When Be17W2 (space group #166) is calculated with r2SCAN+rVV10, the heat of formation is -0.10 eV/atom.

When Se on Cl's site in Hg2PBrCl (space group C2/m) is calculated with r2SCAN+rVV10 with HSE06 band edges (remark: further charges may be stable), the ε(+/3+) − Ev is 0.33 eV, the Ec − ε(+/3+) is 1.80 eV, the ε(−/+) − Ev is 0.80 eV and the Ec − ε(−/+) is 1.33 eV.

We ran r2SCAN+rVV10 shifted to the HSE06 gap on Zn3Cs2GeP4 (space group #21) and found that its computed excess of the optical onset over the energy gap is 0.97 eV, its threshold energy for direct absorption of 10 per micrometer is 2.98 eV, its α at 589 nm (direct transitions only) is 3.1 per μm and its theoretical maximum power conversion efficiency of a 0.5 μm thick solar cell from direct absorption is 13.6 %.

We ran r2SCAN on Ba4CoS5 (space group P4/nmm) and found that its magnetic moment per atom is 0.00 μB per atom.